Calculated properties

amorphous SiC9 (mass density 3.299 g cm⁻³) by r2SCAN+rVV10 (remark: a learned potential made the glass; the glass is under strong stress) => minimum thermal conductivity κ_min at room temperature from the Cahill model 1.9 W/(m·K), high-temperature limit of the Cahill-Pohl minimum thermal conductivity 5.1 W/(m·K), vL 14.6 km/s, shear wave speed 9.06 km/s
amorphous Ta/Zr-doped Al2O3 (14 cation % Ta and 8 cation % Zr) by r2SCAN+rVV10 (remark: a learned potential made the glass) => minimum thermal conductivity κ_min at room temperature from the Cahill model 1.2 W/(m·K), high-temperature limit of the Cahill-Pohl minimum thermal conductivity 1.5 W/(m·K), vL 6.59 km/s, shear wave speed 3.56 km/s
amorphous Al13.7Hf12.3Ta8.2O65.8 by r2SCAN+rVV10 (remark: a learned potential made the glass) => minimum thermal conductivity κ_min at room temperature from the Cahill model 1.0 W/(m·K), high-temperature limit of the Cahill-Pohl minimum thermal conductivity 1.2 W/(m·K), vL 5.28 km/s, shear wave speed 2.81 km/s
amorphous C78Si12N10 at 2.851 g/cm³ by r2SCAN+rVV10 (remark: a learned potential made the glass; the alloy has partly unmixed) => minimum thermal conductivity κ_min at room temperature from the Cahill model 1.8 W/(m·K), high-temperature limit of the Cahill-Pohl minimum thermal conductivity 3.7 W/(m·K), vL 12.5 km/s, shear wave speed 7.25 km/s
amorphous arsenic-tellurium-selenium (13 at.% As, 63 at.% Te and 24 at.% Se) by r2SCAN+rVV10 (remark: a learned potential made the glass; its conductivities tend to be high) => minimum thermal conductivity κ_min at room temperature from the Cahill model 0.23 W/(m·K), high-temperature limit of the Cahill-Pohl minimum thermal conductivity 0.24 W/(m·K), vL 2.14 km/s, shear wave speed 1.16 km/s
amorphous Zr25.9Y10.1Si2.7O39.2N22.1 by r2SCAN+rVV10 (remark: a learned potential made the glass) => minimum thermal conductivity κ_min at room temperature from the Cahill model 1.0 W/(m·K), high-temperature limit of the Cahill-Pohl minimum thermal conductivity 1.2 W/(m·K), vL 5.74 km/s, shear wave speed 3.00 km/s
amorphous Al29.1Hf10.8O49.9N10.2 by r2SCAN+rVV10 (remark: a learned potential made the glass) => minimum thermal conductivity κ_min at room temperature from the Cahill model 1.2 W/(m·K), high-temperature limit of the Cahill-Pohl minimum thermal conductivity 1.5 W/(m·K), vL 6.33 km/s, shear wave speed 3.47 km/s
amorphous (Zr0.61Ti0.39)O2 by r2SCAN+rVV10 (remark: a learned potential made the glass) => minimum thermal conductivity κ_min at room temperature from the Cahill model 1.2 W/(m·K), high-temperature limit of the Cahill-Pohl minimum thermal conductivity 1.4 W/(m·K), vL 6.38 km/s, shear wave speed 3.30 km/s
amorphous C:H (16 at.% H, mass density 2.822 g cm⁻³) by r2SCAN+rVV10 (remark: a learned potential made the glass; the glass is under strong stress) => minimum thermal conductivity κ_min at room temperature from the Cahill model 1.9 W/(m·K), high-temperature limit of the Cahill-Pohl minimum thermal conductivity 5.5 W/(m·K), vL 14.7 km/s, shear wave speed 8.89 km/s
amorphous SiS by r2SCAN+rVV10 (remark: a learned potential made the glass; its conductivities tend to be high) => minimum thermal conductivity κ_min at room temperature from the Cahill model 0.58 W/(m·K), high-temperature limit of the Cahill-Pohl minimum thermal conductivity 0.61 W/(m·K), vL 4.39 km/s, shear wave speed 2.53 km/s
amorphous Zr55Ta21Al17Lu7 oxide by r2SCAN+rVV10 (remark: a learned potential made the glass) => minimum thermal conductivity κ_min at room temperature from the Cahill model 1.0 W/(m·K), high-temperature limit of the Cahill-Pohl minimum thermal conductivity 1.1 W/(m·K), vL 5.29 km/s, shear wave speed 2.81 km/s
amorphous Zr14.8Hf10Ta7.4O67.9 by r2SCAN+rVV10 (remark: a learned potential made the glass) => minimum thermal conductivity κ_min at room temperature from the Cahill model 0.94 W/(m·K), high-temperature limit of the Cahill-Pohl minimum thermal conductivity 1.1 W/(m·K), vL 4.99 km/s, shear wave speed 2.61 km/s
amorphous Hf27.5Y11.8O36.4N24.3 by r2SCAN+rVV10 (remark: a learned potential made the glass) => minimum thermal conductivity κ_min at room temperature from the Cahill model 0.87 W/(m·K), high-temperature limit of the Cahill-Pohl minimum thermal conductivity 0.96 W/(m·K), vL 4.86 km/s, shear wave speed 2.50 km/s
amorphous Si0.47C0.53:H (34 at.% H, mass density 2.326 g cm⁻³) by r2SCAN+rVV10 (remark: a learned potential made the glass) => minimum thermal conductivity κ_min at room temperature from the Cahill model 1.7 W/(m·K), high-temperature limit of the Cahill-Pohl minimum thermal conductivity 2.5 W/(m·K), vL 9.15 km/s, shear wave speed 5.53 km/s
amorphous As26Se69S5 by r2SCAN+rVV10 (remark: a learned potential made the glass; its conductivities tend to be high) => minimum thermal conductivity κ_min at room temperature from the Cahill model 0.24 W/(m·K), high-temperature limit of the Cahill-Pohl minimum thermal conductivity 0.24 W/(m·K), vL 2.01 km/s, shear wave speed 1.05 km/s
amorphous Si79P21 oxide by r2SCAN+rVV10 (remark: a learned potential made the glass) => minimum thermal conductivity κ_min at room temperature from the Cahill model 1.0 W/(m·K), high-temperature limit of the Cahill-Pohl minimum thermal conductivity 1.2 W/(m·K), vL 5.69 km/s, shear wave speed 3.43 km/s